Simulation summary

When Ba3Ge2B6O16 (P-1) is calculated with DFT (r2SCAN), the V_zz(Ge) is -3.44 ×10²¹ V/m², the asymmetry parameter of the electric field gradient at Ge is 0.49, the unsigned quadrupole coupling constant (QCC) of Ge is 16.3 MHz and the highest NQR transition frequency for Ge is 2.66 MHz.

We ran r2SCAN+rVV10 on BiNpBr6 (C2/m) and found that its V_zz(Bi) is 10.5 ×10²¹ V/m², its asymmetry parameter of the electric field gradient at Bi is 0.06, its unsigned quadrupole coupling constant (QCC) of Bi is 107 MHz and its highest NQR transition frequency for Bi is 17.8 MHz.

When C3A (I4/mmm, No. 139) is calculated with DFT (r2SCAN), the V_zz(Al) is 1.12 ×10²¹ V/m², the asymmetry parameter of the electric field gradient at Al is 0.00, the unsigned quadrupole coupling constant (QCC) of Al is 3.98 MHz and the highest NQR transition frequency for Al is 1.19 MHz.

When Zr3AuZn2 (P4/mmm) is calculated with DFT (r2SCAN), the V_zz(Zn) is 0.26 ×10²¹ V/m², the asymmetry parameter of the electric field gradient at Zn is 0.00, the unsigned quadrupole coupling constant (QCC) of Zn is 0.763 MHz and the highest NQR transition frequency for Zn is 0.229 MHz.

When La₃Pd₄Ag₂ (C2/m, No. 12) is calculated with DFT (r2SCAN), the V_zz(Ag) is 12.0 ×10²¹ V/m² and the asymmetry parameter of the electric field gradient at Ag is 0.48.

When Ca6Ge2N (Fm-3m) is calculated with DFT (r2SCAN), the V_zz(Ca) is -2.79 ×10²¹ V/m², the asymmetry parameter of the electric field gradient at Ca is 0.00, the unsigned quadrupole coupling constant (QCC) of Ca is 2.76 MHz, the highest NQR transition frequency for Ca is 0.591 MHz, the V_zz(Ge) is 0.00 ×10²¹ V/m² and the V_zz(N) is 0.00 ×10²¹ V/m².

We ran DFT (r2SCAN) on Ce₆TiSi₂S₁₄ (P3, No. 143) and found that its V_zz(Ti) is 5.02 ×10²¹ V/m², its asymmetry parameter of the electric field gradient at Ti is 0.00, its unsigned quadrupole coupling constant (QCC) of Ti is 30.0 MHz and its highest NQR transition frequency for Ti is 6.42 MHz.

We ran DFT (r2SCAN) on NaCeSn (P63/mmc) and found that its V_zz(Na) is 0.48 ×10²¹ V/m², its asymmetry parameter of the electric field gradient at Na is 0.01, its unsigned quadrupole coupling constant (QCC) of Na is 1.20 MHz, its highest NQR transition frequency for Na is 0.598 MHz, its V_zz(Sn) is -3.65 ×10²¹ V/m² and its asymmetry parameter of the electric field gradient at Sn is 0.03.

When tetragonal zirconium(II) hydride is calculated with DFT (r2SCAN), the V_zz(Zr) is -0.59 ×10²¹ V/m², the asymmetry parameter of the electric field gradient at Zr is 0.00, the unsigned quadrupole coupling constant (QCC) of Zr is 2.51 MHz, the highest NQR transition frequency for Zr is 0.752 MHz and the V_zz(H) is -0.01 ×10²¹ V/m².

We ran r2SCAN+U on ZnMn₂F₆ (P4₂/mnm, No. 136) and found that its V_zz(Zn) is 2.12 ×10²¹ V/m², its asymmetry parameter of the electric field gradient at Zn is 0.13, its unsigned quadrupole coupling constant (QCC) of Zn is 6.26 MHz, its highest NQR transition frequency for Zn is 1.87 MHz, its V_zz(Mn) is 2.60 ×10²¹ V/m² and its asymmetry parameter of the electric field gradient at Mn is 0.04.

When LaRhAl₄Si₂ (P4/mmm, No. 123) is calculated with DFT (r2SCAN), the V_zz(Al) is 3.14 ×10²¹ V/m², the asymmetry parameter of the electric field gradient at Al is 0.80, the unsigned quadrupole coupling constant (QCC) of Al is 11.1 MHz, the highest NQR transition frequency for Al is 3.04 MHz, the V_zz(Si) is 0.66 ×10²¹ V/m² and the asymmetry parameter of the electric field gradient at Si is 0.00.

When CrPd₅Au₂ (I4/mmm, No. 139) is calculated with DFT (r2SCAN), the V_zz(Cr) is 1.27 ×10²¹ V/m², the asymmetry parameter of the electric field gradient at Cr is 0.00, the unsigned quadrupole coupling constant (QCC) of Cr is 4.62 MHz and the highest NQR transition frequency for Cr is 2.31 MHz.